DFT results

formula  space group  method  result
Al3InN4  Pmmm, no. 47  MACE-MPA-0 (machine-learned potential)  unit cell volume (8 atoms) 77.72 Å³; volume per atom 9.715 Å³
Mg2O6PSb  Cmcm, no. 63  r²SCAN  conventional cell volume 483.2 Å³; number of atoms in the cell 40; volume per atom 12.08 Å³
SnSSe  P3m1  LDA  unit cell volume 138.4 Å³; number of atoms in the cell 6; volume per atom 23.06 Å³
Ta3Ir12Ge2  Amm2  r²SCAN  unit cell volume 1038 Å³; number of formula units Z 4; volume per atom 15.27 Å³
LiLuWO5  P21/c  HSE  unit cell volume (Z = 4) 393.3 Å³; volume per atom 12.29 Å³
HgZn2SSe2  P3m1  r²SCAN  conventional cell volume 142.1 Å³; number of formula units Z 1
NaBa3SrTa3O12  R-3m  r²SCAN  unit cell volume (hexagonal axes) 840.3 Å³; number of atoms in the cell 60
Pb3S2Te4Zn3  P4mm, no. 99  PET-OMat-S (machine-learned potential)  unit cell volume (12 atoms) 349.8 Å³
PbCdS2  P4/mmm  CHGNet 0.3.0 (machine-learned potential)  conventional cell volume 97.99 Å³; number of formula units Z 1
Br6CuInRb2  R3, no. 146  r²SCAN+rVV10  unit cell volume (hexagonal axes, 30 atoms) 939.6 Å³
CN3Nb3Ta  Pmm2, no. 25  r²SCAN  cell volume 86.94 Å³; number of formula units Z 1
AgGaSr  Pnma, no. 62  r²SCAN  volume of the unit cell (12 atoms) 293.3 Å³; volume per atom 24.44 Å³
BiGaZrO5  Cc  r²SCAN+rVV10  unit cell volume (32 atoms) 404.8 Å³; volume per atom 12.65 Å³
AgScZn4  P6_3mc, no. 186  GGA-PBEsol  volume of the conventional unit cell 185.0 Å³; number of atoms in the cell 12; volume per atom 15.42 Å³
ZrPbPtS6  P3m1  r²SCAN+rVV10  unit cell volume 196.5 Å³; number of formula units Z 1; volume per atom 21.83 Å³
L12 CrPt3  Pm-3m, no. 221  r²SCAN  cell volume 59.28 Å³; number of formula units Z 1
Cu3AgCl4  I-42m  MACE-MPA-0 (machine-learned potential)  volume of the unit cell (16 atoms) 349.7 Å³
GeSn  P3m1, no. 156  LDA  volume of the unit cell 164.6 Å³; number of formula units Z 3
CdCl2  Pnnm, no. 58  PET-OMAD-S (machine-learned potential)  cell volume V 146.5 Å³; number of formula units Z 2
Al3BN4  Cmc2_1, no. 36  PET-OMat-S+D3(BJ) (machine-learned potential)  volume of the unit cell 292.5 Å³; number of formula units Z 4
Ag2Pt3  P-3m1, no. 164  r²SCAN  unit cell volume 79.45 Å³; number of formula units Z 1; volume per atom 15.89 Å³
MgCu2-type Pt2Sr  -  r²SCAN  unit cell volume 481.5 Å³; number of atoms in the cell 24
Cu3Ni4O12Y  Im-3, no. 204  r²SCAN  unit cell volume (Z = 2) 366.0 Å³; volume per atom 9.150 Å³
AlAu2Zn  P4mm, no. 99  r²SCAN  cell volume V 65.60 Å³; number of atoms in the cell 4